When A15 Mo3Pt is calculated with PBEsol+DMFT, the electronic specific heat coefficient Cel/T is 10.684 mJ/(mol K²).
When IrSiTa in #216 is calculated with PET-OMAD-S (machine-learned potential), the min. optical phonon freq. at Γ (imag. as negative) is 194.0 cm^-1, the mean linear thermal expansivity at 300 K is 6.707 ppm/°C, the Grüneisen constant γ at 300 K is 1.782, the Cp (300 K) is 69.39 J/(mol K) and the S_298.15 is 90.69 J/(mol K).
We ran r²SCAN+rVV10 on MnNiTe4 in #10 and found that its distance to the convex hull is 35 meV atom⁻¹, its cohesion energy is 3.36 eV per atom, its DOS(EF) is 0.42 per eV per atom, its unrenormalized Sommerfeld coefficient γ0 is 5.94 mJ/(mol K²), its ρ is 7.05 g/cm³ and its ΔHf (incl. SOC) is -0.293 eV per atom.
When Ag3GaIn4Sr2 in #115 is calculated with DFT-r2SCAN, the distance to the convex hull is 36 meV atom⁻¹, the cohesion energy is 2.83 eV per atom, the DOS(EF) is 0.42 per eV per atom, the unrenormalized Sommerfeld coefficient γ0 is 9.9 mJ/(mol K²) and the ρ is 6.77 g/cm³.
We ran PET-OMAD-S (machine-learned potential) on Cd2HgSe4Zn in #115 and found that its min. optical phonon freq. at Γ (imag. as negative) is 21.60 cm^-1, its mean linear thermal expansivity at 300 K is 3.878 ppm/°C, its Grüneisen constant γ at 300 K is 0.417, its Cp (300 K) is 192.64 J/(mol K) and its S_298.15 is 347.68 J/(mol K).
When MgO4Ti2 in #227 (-2.4% [111] uniaxial strain) is calculated with PBEsol+DMFT, the electronic specific heat coefficient Cel/T is 23.681 mJ/(mol K²).
When MoRuY in #74 is calculated with DFT-r2SCAN, the distance to the convex hull is 78 meV atom⁻¹, the cohesion energy is 5.50 eV per atom, the DOS(EF) is 0.87 per eV per atom, the unrenormalized Sommerfeld coefficient γ0 is 6.15 mJ/(mol K²) and the ρ is 8.49 g/cm³.
When Al6GaHf in #65 is calculated with DFT-r2SCAN, the distance to the convex hull is 116 meV atom⁻¹, the cohesion energy is 3.95 eV per atom, the DOS(EF) is 0.39 per eV per atom, the unrenormalized Sommerfeld coefficient γ0 is 7.44 mJ/(mol K²), the ρ is 5.07 g/cm³ and the ΔHf (incl. SOC) is -0.110 eV per atom.